{"formula": "trigonal AsPoBr", "sg": "P3m1", "xc": "r²SCAN+rVV10", "calculated least direct gap [eV]": 0.31, "calculated band gap with spin-orbit coupling [eV]": 0.00}